Calculated properties

At the r2SCAN+rVV10 level, Rb2LiSrBr5 (rubidium lithium strontium bromide) in Cmc2_1, #36 shows an abs(CQ) for Sr of 21.4 MHz and a frequency of the uppermost Sr NQR line of 3.32 MHz. According to r2SCAN+rVV10, Mg4MnTe4Se in I-4, #82 has an abs(CQ) for Mn of 0.682 MHz, a frequency of the uppermost Mn NQR line of 0.205 MHz, a Te-site Vzz of 2.17 ×10²¹ V/m², a η of the EFG at Te of 0.93, a Se-site Vzz of -0.55 ×10²¹ V/m² and a η of the EFG at Se of 0.00. According to r²SCAN, intermetallic CaMg3In4 in P4/mmm, #123 has an abs(CQ) for In of 42.7 MHz and a frequency of the uppermost In NQR line of 6.94 MHz. According to r²SCAN, Sr5Zn2Bi in I4/mcm has an abs(CQ) for Bi of 143 MHz and a frequency of the uppermost Bi NQR line of 23.9 MHz. At the r²SCAN level, CaMg2Ti2O7 (calcium magnesium titanium oxide) in Cmc2_1, #36 shows an abs(CQ) for Mg of 6.69 MHz, a frequency of the uppermost Mg NQR line of 1.86 MHz, a Ti-site Vzz of -2.02 ×10²¹ V/m², a η of the EFG at Ti of 0.47, an abs(CQ) for Ti of 12.1 MHz and a frequency of the uppermost Ti NQR line of 2.53 MHz. At the r²SCAN level, AlTaO4 (aluminum tantalum oxide) in I4_1/a, #88 shows an abs(CQ) for Ta of 1242 MHz, a frequency of the uppermost Ta NQR line of 266 MHz, an O-site Vzz of -4.80 ×10²¹ V/m², a η of the EFG at O of 0.30, an abs(CQ) for O of 2.97 MHz and a frequency of the uppermost O NQR line of 0.875 MHz. According to r²SCAN, ordered CaPd2Sn1.5Ge0.5 in P-4m2, #115 has an abs(CQ) for Ge of 35.7 MHz and a frequency of the uppermost Ge NQR line of 5.96 MHz. At the r²SCAN level, ScZrC (scandium zirconium carbide) in P2_1/c, #14 shows an abs(CQ) for Zr of 8.96 MHz, a frequency of the uppermost Zr NQR line of 2.57 MHz, a C-site Vzz of 0.95 ×10²¹ V/m² and a η of the EFG at C of 0.58. At the r²SCAN level, intermetallic BaMg2Au in Cmcm, #63 shows an abs(CQ) for Mg of 5.93 MHz and a frequency of the uppermost Mg NQR line of 1.70 MHz. At the r²SCAN level, RbS2AtO8 in C2/m shows an abs(CQ) for S of 9.10 MHz, a frequency of the uppermost S NQR line of 4.69 MHz, an At-site Vzz of -489 ×10²¹ V/m² and a η of the EFG at At of 0.06. According to r²SCAN, LaScIr2Al in I-4m2 has an abs(CQ) for Sc of 12.1 MHz, a frequency of the uppermost Sc NQR line of 2.59 MHz, an Al-site Vzz of 0.21 ×10²¹ V/m², a η of the EFG at Al of 0.00, an abs(CQ) for Al of 0.738 MHz and a frequency of the uppermost Al NQR line of 0.222 MHz. At the r²SCAN level, InAsO3 in R3m, #160 shows an abs(CQ) for As of 211 MHz, a frequency of the uppermost As NQR line of 106 MHz, an O-site Vzz of -10.0 ×10²¹ V/m², a η of the EFG at O of 0.65, an abs(CQ) for O of 6.19 MHz and a frequency of the uppermost O NQR line of 1.74 MHz. At the r²SCAN level, intermetallic Ti4NbIn3 in I4/mmm, #139 shows an abs(CQ) for Nb of 14.2 MHz and a frequency of the uppermost Nb NQR line of 2.36 MHz. According to r²SCAN, KHfON in Pca21 has an abs(CQ) for Hf of 1073 MHz, a frequency of the uppermost Hf NQR line of 218 MHz, an O-site Vzz of -2.51 ×10²¹ V/m², a η of the EFG at O of 0.27, an abs(CQ) for O of 1.55 MHz and a frequency of the uppermost O NQR line of 0.460 MHz. At the r2SCAN+rVV10 level, Sr2Ca4Sb3F2 in I4/mmm, #139 shows an abs(CQ) for Ca of 2.04 MHz, a frequency of the uppermost Ca NQR line of 0.437 MHz, a F-site Vzz of -2.56 ×10²¹ V/m² and a η of the EFG at F of 0.00. At the r²SCAN level, LiLaGe in P-62m shows an abs(CQ) for La of 64.1 MHz and a frequency of the uppermost La NQR line of 13.7 MHz.